First-principles data

TaW4V4 (I4/mmm) / SevenNet-0 (machine-learned potential) / volume 15.2 Å^3/atom
ZrTiRh (P4/nmm) / r2SCAN-L / volume 17.4 Å^3/atom
NiPtCu6 (P4/nmm), 2:2 superlattice / r²SCAN / volume 11.9 Å^3/atom
Ca3Pt2In3 (P-62m) / r²SCAN / volume 24.4 Å^3/atom